First-principles data

r2SCAN predicts that the V-Cr compound V3Cr7 (C2/m, monoclinic) has an average Bader volume of V of 11.6 Å³ and an average Bader volume of Cr of 13.4 Å³.
HSE06 gives B on Si's site next to interstitial O in diamond cubic Si (Fd-3m) an Eb (Fermi level at the valence band maximum, positive means attraction) of 0.23 eV, an Eb (Fermi level in the middle of the gap, positive means attraction) of 0.23 eV, an Eb (Fermi level at the conduction band minimum, positive means attraction) of 0.23 eV and an Eb (neutral defects, positive means attraction) of 0.23 eV.
HSE06 gives monoclinic lutetium nickelate a maximum magnitude of the atomic-sphere moment μ(Ni) of 1.57 Bohr magnetons. Experimentally, it has an ordered moment of 1.4 μB (monoclinic P21/n, for Ni, larger-moment Ni site, charge-ordered).
r2SCAN predicts that the (111) surface plane of Ni-Ru-Zn compound Ni6RuZn (Fm-3m, cubic) has a surface energy σ of 2.05 J/m2.